Simulation summary

Compound & Symmetry & Theory & Result \\
\hline
KPuMo2O8 & P-3m1, no. 164 & r2SCAN & distance to the next valence band of its spin 0.12 eV \\
Li5NiF8 & Cmmm & r2SCAN+U & distance to the next valence band of its spin 0.91 eV; distance to the valence top of the other spin 0.83 eV \\
Rb3MgMn2F9 & P-3m1, no. 164 & r2SCAN+U & distance to the next valence band of its spin 0.00 eV \\
LaBiZnFeO6 & Pc, no. 7 & r2SCAN+U & distance to the next valence band of its spin 0.00 eV \\